Sc4Rh3Sb3 in I-43d / r²SCAN / unit-cell volume 795.2 Å³ / number of formula units Z 4
WZ InP / r²SCAN / conventional cell volume (Z = 2) 102.9 Å³ / volume per atom 25.73 Å³
monoclinic V2SnPtS7Te in Cm / r²SCAN / volume of the unit cell (Z = 2) 514.1 Å³
monoclinic La2LuScO6 (lanthanum lutetium scandium oxide) in Pm / MACE-MPA-0 (machine-learned potential) / volume of the unit cell (10 atoms) 165.5 Å³ / volume per atom 16.55 Å³
SrPdSi3 in I4mm / r²SCAN / cell volume (Z = 2) 185.9 Å³ / volume per atom 18.59 Å³
hexagonal Ho3W2B10 (holmium tungsten boride) in P6/mmm / PBE / cell volume (Z = 1) 154.9 Å³
orthorhombic Ti3Ge (titanium germanide) in Cmcm / r²SCAN / unit cell volume 256.5 Å³ / number of atoms in the cell 16
hexagonal MoSiC2 in P63mc / PW91 / unit-cell volume 94.10 Å³ / number of atoms in the cell 8 / volume per atom 11.76 Å³